Cs4FeO3 in P-1, at 300 K; r2SCAN+U+rVV10; median mean free path of heat carriers: 8.4 nm; median group velocity of heat-carrying phonons: 1.3 km/s; median lifetime of heat-carrying phonons: 5.6 ps
Ca4TiN4 in P-1, at 600 K; DFT-r2SCAN; median mean free path of heat carriers: 10 nm; median group velocity of heat-carrying phonons: 3.8 km/s; median lifetime of heat-carrying phonons: 2.7 ps
RbNaS in P4/nmm, at 300 K; r2SCAN+rVV10; median mean free path of heat carriers: 26 nm; median group velocity of heat-carrying phonons: 2.0 km/s; median lifetime of heat-carrying phonons: 11 ps
monoclinic CaMg₂Ga₂N₄ in No. 8, temp. 600 K; DFT-r2SCAN; median mean free path of heat carriers: 19 nm; median group velocity of heat-carrying phonons: 3.7 km/s; median lifetime of heat-carrying phonons: 4.5 ps